First-principles data

DFT-r2SCAN predicts that ZnTa₄S₈ (#216) has a r2SCAN gap without the coupling of 0.28 eV. DFT-r2SCAN gives C13H9NOS (P21) a r2SCAN gap without the coupling of 2.63 eV. DFT-r2SCAN predicts that C₂₁H₁₆N₂ (#2) has a r2SCAN gap without the coupling of 3.35 eV. DFT-r2SCAN predicts that BaBe₈As₆ (#148) has a r2SCAN gap without the coupling of 0.65 eV. DFT-r2SCAN gives ordered Mg₀.₅Hg₀.₅Se (#11) a r2SCAN gap without the coupling of 1.00 eV. DFT-r2SCAN gives TlBa2BiO6 (C2/m) a r2SCAN gap without the coupling of 0.28 eV. DFT-r2SCAN gives K₃Na₂SnP₃ (#64) a r2SCAN gap without the coupling of 1.51 eV. DFT-r2SCAN gives cesium hydroxide (#62) a r2SCAN gap without the coupling of 4.53 eV.